{"formula": "monoclinic PtSSe3Zr", "sg": "Cm", "case": "sheet, 1-layer", "xc": "rVV10", "cleavage energy Ecl [J/m^2]": 0.40}
{"formula": "monoclinic P3Tc2", "sg": "C2/m", "case": "electrons", "xc": "r²SCAN+SOC", "remark": "The undoped crystal's own electrons and holes change the coefficient by 10 μV/K or more up to 10²¹ per cm³ at 300 K, up to 10²¹ at 600 K and up to 10²¹ at 900 K, and the second set's often at heavier doping and lower temperature too. Those values, of which some even have their sign reversed, hang on the overlap, and on giving electrons and holes the same relaxation time. r2SCAN can close a real gap. HSE06 gives these bands no gap", "thermoelectric power at 600 K and a carrier density of 1e+18 cm⁻³ [μV K⁻¹]": 8, "thermoelectric power at 600 K and a carrier density of 1e+19 cm⁻³ [μV K⁻¹]": 8, "thermoelectric power at 600 K and a carrier density of 1e+20 cm⁻³ [μV K⁻¹]": 7, "thermoelectric power at 600 K and a carrier density of 1e+21 cm⁻³ [μV K⁻¹]": 4}
{"formula": "orthorhombic EuO7RaTa2", "sg": "Immm", "xc": "r2SCAN", "EFG Vzz (Ra) [×10²¹ V/m²]": -38.2, "radium electric field gradient (EFG) asymmetry parameter": 0.23, "EFG Vzz (Ta) [×10²¹ V/m²]": -14.8, "tantalum electric field gradient (EFG) asymmetry parameter": 0.50, "Ta quadrupolar coupling magnitude [MHz]": 1132, "position of the highest-frequency peak in the tantalum NQR spectrum [MHz]": 236}
{"formula": "rhombohedral S2TbTl", "sg": "R-3m", "xc": "r²SCAN+rVV10", "remark": "4f levels left out", "calculated slope of the minimum direct gap vs. ln(V/V0) [eV]": 4.79, "incompressibility K [GPa]": 52.7}
{"formula": "Co2Mn0.75Nb0.25Ga", "sg": "Fm-3m", "case": "random alloy", "xc": "r2SCAN", "E_form [eV per atom]": -0.26}
{"formula": "Pd4SnSe8", "sg": "F-43m", "xc": "r2SCAN", "DOS-weighted average of E − EF over occupied Se 4p states [eV]": -3.54}
{"formula": "orthorhombic CoSn2", "sg": "Cmce", "xc": "r2SCAN", "bulk modulus [GPa]": 74}
{"formula": "monoclinic BeCu2HgO5", "sg": "P2_1/c", "xc": "r²SCAN+rVV10", "mean atomic volume [Å3/atom]": 11.9}
{"formula": "trigonal PtSe2 (0001) grown on hexagonal AlN (0001)B, coincidence cell 3", "xc": "r²SCAN+rVV10", "shortest interatomic distance across the interface [Å]": 2.43, "potential step due to the interface dipole [eV]": 0.345}
{"formula": "tetragonal Ni4Pd4Te", "sg": "I4/mmm", "xc": "r2SCAN", "magnetic moment per atom [μB per atom]": 0.36}
{"formula": "tetragonal C19Y15", "sg": "P4/mnc", "xc": "r2SCAN", "yttrium 4d occupation number per atom": 1.8, "DOS-weighted average of E − EF over occupied Y 4d states [eV]": -2.97, "carbon 2p occupation number per atom": 3.2, "DOS-weighted average of E − EF over occupied C 2p states [eV]": -3.69}
{"formula": "BaMnMoO6", "sg": "P312", "xc": "r²SCAN+U", "magnetic Curie temperature [K]": 2.7, "T_ord (mean field) [K]": 3.8, "Curie–Weiss temperature [K]": 3.8, "magnon band width [meV]": 1.0, "spin stiffness D [meV Å²]": 2.7, "micromagnetic exchange stiffness [pJ/m]": 0.02}
{"formula": "PtBi4", "sg": "I41/a", "xc": "r²SCAN+rVV10", "average atomic basin volume of platinum from Bader analysis [Å3]": 23.5, "average atomic basin volume of bismuth from Bader analysis [Å3]": 30.0}
{"formula": "amorphous Si57Y27Al16 oxide", "xc": "r²SCAN+rVV10", "remark": "a learned potential made the glass", "harmonic specific heat at 100 K [J g⁻¹ K⁻¹]": 0.231, "harmonic specific heat at 150 K [J g⁻¹ K⁻¹]": 0.359, "harmonic specific heat at 200 K [J g⁻¹ K⁻¹]": 0.464, "harmonic specific heat at 250 K [J g⁻¹ K⁻¹]": 0.548, "harmonic specific heat at 300 K [J g⁻¹ K⁻¹]": 0.616, "harmonic specific heat at 400 K [J g⁻¹ K⁻¹]": 0.716}
{"formula": "rhombohedral NP3Se3Y8", "sg": "R-3m", "xc": "r2SCAN", "bulk modulus [GPa]": 82}
{"formula": "monoclinic Ca2O9V2", "sg": "C2/c", "case": "(11-1) surface, Ca-terminated, with 2 O beneath", "xc": "r2SCAN", "occupied surface-state energy referenced to the valence band top [eV]": 0.19, "unoccupied surface-state depth (Ec − Ess) [eV]": 0.24, "mean of the two principal surface stresses (tension positive) [N/m]": 0.3}